First-principles data

| crystal | symmetry | method | remark | result |
|---|---|---|---|---|
| Zr₄IrPt₃Ga₂Al₂ | Imm2 | DFT-PBEsol | - | unit cell volume (24 atoms) 400.4 Å³ |
| Ca₅Sb₃F | I4/mcm | r2SCAN+rVV10 | - | unit cell volume (Z = 4) 985.3 Å³ |
| CuAlO₂ | I4̄m2 | r2SCAN+U | - | unit cell volume 100.0 Å³; number of atoms in the cell 8 |
| Ca₂Co₂Ge₂C | C2/m | DFT-HSE06 | - | unit cell volume 229.2 Å³; number of atoms in the cell 14 |
| Hf₄Co | Ibam | DFT-PBEsol | - | unit cell volume 383.1 Å³; number of atoms in the cell 20 |
| Ni₅Al₆ | Immm | PET-OMat-S (machine-learned potential) | - | unit cell volume (22 atoms) 281.5 Å³ |
| K2CrS2 | Cmc21 | DFT-PBE | - | unit cell volume 526.8 Å³; number of atoms in the cell 20; volume per atom 26.34 Å³ |
| Cs₂Eu₂PAs | P4mm | DFT-PBEsol | - | unit cell volume 215.5 Å³; number of formula units Z 1 |
| As₂Se₃ | C2/m | r2SCAN+rVV10 | - | unit cell volume 483.6 Å³; number of formula units Z 4; volume per atom 24.18 Å³ |
| SnSi2 | C2/m | MACE-MPA-0 (machine-learned potential) | - | unit cell volume 589.6 Å³; number of atoms in the cell 24 |
| Ti2RhPtIn2 | P-6m2 | MS-PBEl | - | unit cell volume 101.6 Å³; number of atoms in the cell 6 |
| KFeO₂ | C2/c | r2SCAN+U | - | unit cell volume (16 atoms) 282.6 Å³ |
| MgZnAg4Si2S8 | Amm2 | DFT (LDA) | - | unit cell volume 639.4 Å³; number of atoms in the cell 32; volume per atom 19.98 Å³ |
| ZrPtAg₂ | Cmcm | DFT-PBEsol | - | unit cell volume 278.9 Å³; number of atoms in the cell 16 |
| Nb₂WMo | Pmm2 | WC | - | unit cell volume 132.3 Å³; number of formula units Z 2 |
| NaTlS₃ | Cmc2₁ | r2SCAN+rVV10 | - | unit cell volume 470.2 Å³; number of atoms in the cell 20 |
| W₄Mo₃ | Fmm2 | DFT-PBEsol | - | unit cell volume (Z = 4) 436.0 Å³ |
| Cs₃RbClI₃ | R3̄m | DFT-PBEsol | - | unit cell volume (hexagonal axes, 24 atoms) 1015 Å³ |
| rocksalt CrN | - | CHGNet 0.3.0 (machine-learned potential) | not the ground state | unit cell volume (8 atoms) 71.95 Å³; volume per atom 8.994 Å³ |
| Ti₃MnNi₂Ga₃ | P6̄2m | DFT-r2SCAN | - | unit cell volume 123.6 Å³; number of atoms in the cell 9; volume per atom 13.73 Å³ |
| InGaAs₂ | P3m1 | DFT-PBEsol | - | unit cell volume 101.8 Å³; number of atoms in the cell 4 |
| Ta₃ZrW₂ | P4/mmm | optB86b-vdW | - | unit cell volume (6 atoms) 107.0 Å³ |
| NaCl-type LaSe | - | DFT-PBEsol | - | unit cell volume 218.1 Å³; number of atoms in the cell 8 |
| LiKSTe4 | I-4 | SCAN | - | unit cell volume (14 atoms) 506.2 Å³; volume per atom 36.16 Å³ |
| LiBaAuS₂ | P3m1 | r2SCAN+rVV10 | - | unit cell volume (5 atoms) 113.6 Å³ |
| NiZnSn₂ | P3̄m1 | PET-OMat-S (machine-learned potential) | - | unit cell volume (4 atoms) 78.87 Å³ |
| ZrTiO₄ | I4₁/amd | DFT-PBEsol | - | unit cell volume (24 atoms) 292.9 Å³ |
| YCu₄Al | F4̄3m | PET-MAD-S 1.6 (machine-learned potential) | - | unit cell volume (Z = 4) 351.9 Å³; volume per atom 14.66 Å³ |
| LuNi2 Laves phase | Fd-3m | DFT-PBEsol | - | unit cell volume (Z = 8) 338.8 Å³ |
| MnBPO₅ | P3₁21 | PBE+U | - | unit cell volume 246.0 Å³; number of atoms in the cell 24 |
| Ni₇Pt₅ | P2 | DFT-r2SCAN | - | unit cell volume (12 atoms) 154.4 Å³ |
| MgTe | F4̄3m | PET-MAD-S 1.6 (machine-learned potential) | - | unit cell volume 269.8 Å³; number of formula units Z 4 |